| formula | symmetry | method | result |
|---|---|---|---|
| NbPtAg4 | F-43m | DFT-r2SCAN | unit-cell volume 411.4 Å³; number of formula units Z 4 |
| Ru2TiSi | Fm-3m | OFR2 | unit cell volume (Z = 4) 210.1 Å³; volume per atom 13.13 Å³ |
| BaCa3Pd | Pm-3m | DFT (LDA) | unit cell volume (Z = 1) 176.6 Å³ |
| Sc15Os5C19 | Cm | r2SCAN+rVV10 | volume of the unit cell 913.4 Å³; number of formula units Z 2 |